* monoclinic AgPdZn2 (P2/m): DFT (PBEsol) cell volume (4 atoms) 58.76 Å³
* hexagonal titanium aluminide (P-6m2): rSCAN volume of the conventional unit cell 32.95 Å³, number of atoms in the cell 2
* monoclinic Hf2Te13 (C2/m): r2SCAN+D4 cell volume (30 atoms) 1015 Å³
* orthorhombic Al3Au5 (Cmmm): vdW-DF-cx cell volume (Z = 2) 263.4 Å³